{"formula": "La2ScRhO6", "sg": "P2_1/c", "case": "electrons in the conduction band", "xc": "HSE06+SOC", "Seebeck coefficient S at room temperature and doping concentration 1e+18 cm⁻³ [uV/K]": -610, "Seebeck coefficient S at room temperature and doping concentration 1e+19 cm⁻³ [uV/K]": -415, "Seebeck coefficient S at room temperature and doping concentration 1e+20 cm⁻³ [uV/K]": -242, "Seebeck coefficient S at room temperature and doping concentration 1e+21 cm⁻³ [uV/K]": -102}
{"formula": "YBiO3", "sg": "C2/m", "case": "positive charge carriers (holes)", "xc": "HSE06+SOC", "Seebeck coefficient S at room temperature and doping concentration 1e+18 cm⁻³ [uV/K]": 652, "Seebeck coefficient S at room temperature and doping concentration 1e+19 cm⁻³ [uV/K]": 454, "Seebeck coefficient S at room temperature and doping concentration 1e+20 cm⁻³ [uV/K]": 258, "Seebeck coefficient S at room temperature and doping concentration 1e+21 cm⁻³ [uV/K]": 79}
{"formula": "CdIn2S4 (cadmium indium sulfide)", "sg": "Fd-3m", "case": "positive charge carriers (holes)", "xc": "r2SCAN+SOC", "Seebeck coefficient S at room temperature and doping concentration 1e+18 cm⁻³ [uV/K]": 736, "Seebeck coefficient S at room temperature and doping concentration 1e+19 cm⁻³ [uV/K]": 537, "Seebeck coefficient S at room temperature and doping concentration 1e+20 cm⁻³ [uV/K]": 339, "Seebeck coefficient S at room temperature and doping concentration 1e+21 cm⁻³ [uV/K]": 146}
{"formula": "AgIn2AsS2", "sg": "I-4m2", "case": "holes", "xc": "HSE06+SOC", "Seebeck coefficient S at room temperature and doping concentration 1e+18 cm⁻³ [uV/K]": 496, "Seebeck coefficient S at room temperature and doping concentration 1e+19 cm⁻³ [uV/K]": 307, "Seebeck coefficient S at room temperature and doping concentration 1e+20 cm⁻³ [uV/K]": 144, "Seebeck coefficient S at room temperature and doping concentration 1e+21 cm⁻³ [uV/K]": 49}
{"formula": "MgMoO4 (magnesium molybdate)", "sg": "Cmcm", "case": "positive charge carriers (holes)", "xc": "r2SCAN+SOC", "Seebeck coefficient S at room temperature and doping concentration 1e+18 cm⁻³ [uV/K]": 566, "Seebeck coefficient S at room temperature and doping concentration 1e+19 cm⁻³ [uV/K]": 370, "Seebeck coefficient S at room temperature and doping concentration 1e+20 cm⁻³ [uV/K]": 185, "Seebeck coefficient S at room temperature and doping concentration 1e+21 cm⁻³ [uV/K]": 65}
{"formula": "NbOBr3 (niobium oxytribromide)", "sg": "P-42_1m", "case": "electrons in the conduction band", "xc": "HSE06+SOC", "remark": "The electrons are so heavy that they may hop rather than move in bands, which the calculation assumes", "Seebeck coefficient S at room temperature and doping concentration 1e+18 cm⁻³ [uV/K]": -665, "Seebeck coefficient S at room temperature and doping concentration 1e+19 cm⁻³ [uV/K]": -467, "Seebeck coefficient S at room temperature and doping concentration 1e+20 cm⁻³ [uV/K]": -270, "Seebeck coefficient S at room temperature and doping concentration 1e+21 cm⁻³ [uV/K]": -95}
{"formula": "InS (indium monosulfide)", "sg": "R3m", "case": "electrons in the conduction band", "xc": "r2SCAN+SOC", "Seebeck coefficient S at room temperature and doping concentration 1e+18 cm⁻³ [uV/K]": -277, "Seebeck coefficient S at room temperature and doping concentration 1e+19 cm⁻³ [uV/K]": -110, "Seebeck coefficient S at room temperature and doping concentration 1e+20 cm⁻³ [uV/K]": -30}
{"formula": "palmierite-type barium phosphate", "case": "positive charge carriers (holes)", "xc": "r2SCAN+SOC", "Seebeck coefficient S at room temperature and doping concentration 1e+18 cm⁻³ [uV/K]": 683, "Seebeck coefficient S at room temperature and doping concentration 1e+19 cm⁻³ [uV/K]": 486, "Seebeck coefficient S at room temperature and doping concentration 1e+20 cm⁻³ [uV/K]": 294, "Seebeck coefficient S at room temperature and doping concentration 1e+21 cm⁻³ [uV/K]": 136}
{"formula": "RhGa3", "sg": "P4_2/mnm", "case": "electrons in the conduction band", "xc": "r2SCAN+SOC", "remark": "The undoped crystal's own electrons and holes change the coefficient by 10 μV/K or more up to 10²¹ per cm³ at 300 K, up to 10²¹ at 600 K and up to 10²¹ at 900 K, and the second set's often at heavier doping and lower temperature too. Those values, of which some even have their sign reversed, hang on the overlap, and on giving electrons and holes the same relaxation time. HSE06 gives these bands no gap", "Seebeck coefficient S at room temperature and doping concentration 1e+18 cm⁻³ [uV/K]": 2, "Seebeck coefficient S at room temperature and doping concentration 1e+19 cm⁻³ [uV/K]": 1, "Seebeck coefficient S at room temperature and doping concentration 1e+20 cm⁻³ [uV/K]": -2, "Seebeck coefficient S at room temperature and doping concentration 1e+21 cm⁻³ [uV/K]": -16}
{"formula": "LiTbO2", "sg": "Pnma", "case": "electrons in the conduction band", "xc": "hybrid DFT (HSE06)", "Seebeck coefficient S at room temperature and doping concentration 1e+18 cm⁻³ [uV/K]": -539, "Seebeck coefficient S at room temperature and doping concentration 1e+19 cm⁻³ [uV/K]": -343, "Seebeck coefficient S at room temperature and doping concentration 1e+20 cm⁻³ [uV/K]": -167, "Seebeck coefficient S at room temperature and doping concentration 1e+21 cm⁻³ [uV/K]": -52}
{"formula": "MgInF5", "sg": "C2/c", "case": "positive charge carriers (holes)", "xc": "HSE06+SOC", "remark": "The holes are so heavy that they may hop rather than move in bands, which the calculation assumes", "Seebeck coefficient S at room temperature and doping concentration 1e+18 cm⁻³ [uV/K]": 764, "Seebeck coefficient S at room temperature and doping concentration 1e+19 cm⁻³ [uV/K]": 566, "Seebeck coefficient S at room temperature and doping concentration 1e+20 cm⁻³ [uV/K]": 370, "Seebeck coefficient S at room temperature and doping concentration 1e+21 cm⁻³ [uV/K]": 184}
{"formula": "NaInSe2", "sg": "R-3m", "case": "electrons", "xc": "HSE06+SOC", "Seebeck coefficient S at room temperature and doping concentration 1e+18 cm⁻³ [uV/K]": -459, "Seebeck coefficient S at room temperature and doping concentration 1e+19 cm⁻³ [uV/K]": -265, "Seebeck coefficient S at room temperature and doping concentration 1e+20 cm⁻³ [uV/K]": -102, "Seebeck coefficient S at room temperature and doping concentration 1e+21 cm⁻³ [uV/K]": -26}
{"formula": "ZnGa2Te4", "sg": "P-42m", "case": "electrons", "xc": "r2SCAN+SOC", "remark": "The undoped crystal's own electrons and holes change the coefficient by 10 μV/K or more up to 10¹⁸ per cm³ at 900 K, and the second set's often at heavier doping and lower temperature too. Those values hang on the gap, and on giving electrons and holes the same relaxation time. r2SCAN usually makes a gap too narrow. HSE06 gives these bands a gap of 1.08 eV", "Seebeck coefficient S at room temperature and doping concentration 1e+18 cm⁻³ [uV/K]": -390, "Seebeck coefficient S at room temperature and doping concentration 1e+19 cm⁻³ [uV/K]": -210, "Seebeck coefficient S at room temperature and doping concentration 1e+20 cm⁻³ [uV/K]": -84}
{"formula": "Cd2GeP4", "sg": "Pnma", "case": "electrons in the conduction band", "xc": "HSE06+SOC", "Seebeck coefficient S at room temperature and doping concentration 1e+18 cm⁻³ [uV/K]": -518, "Seebeck coefficient S at room temperature and doping concentration 1e+19 cm⁻³ [uV/K]": -323, "Seebeck coefficient S at room temperature and doping concentration 1e+20 cm⁻³ [uV/K]": -142, "Seebeck coefficient S at room temperature and doping concentration 1e+21 cm⁻³ [uV/K]": -25}
{"formula": "Be2SiO4", "sg": "R-3", "case": "holes", "xc": "HSE06+SOC", "Seebeck coefficient S at room temperature and doping concentration 1e+18 cm⁻³ [uV/K]": 695, "Seebeck coefficient S at room temperature and doping concentration 1e+19 cm⁻³ [uV/K]": 497, "Seebeck coefficient S at room temperature and doping concentration 1e+20 cm⁻³ [uV/K]": 305, "Seebeck coefficient S at room temperature and doping concentration 1e+21 cm⁻³ [uV/K]": 144}
{"formula": "half-Heusler HfRhSb", "case": "electrons in the conduction band", "xc": "r2SCAN+SOC", "remark": "The undoped crystal's own electrons and holes change the coefficient by 10 μV/K or more up to 10¹⁸ per cm³ at 900 K, and the second set's often at heavier doping and lower temperature too. Those values hang on the gap, and on giving electrons and holes the same relaxation time. HSE06 gives these bands a gap of 1.44 eV", "Seebeck coefficient S at room temperature and doping concentration 1e+18 cm⁻³ [uV/K]": -643, "Seebeck coefficient S at room temperature and doping concentration 1e+19 cm⁻³ [uV/K]": -445, "Seebeck coefficient S at room temperature and doping concentration 1e+20 cm⁻³ [uV/K]": -251, "Seebeck coefficient S at room temperature and doping concentration 1e+21 cm⁻³ [uV/K]": -91}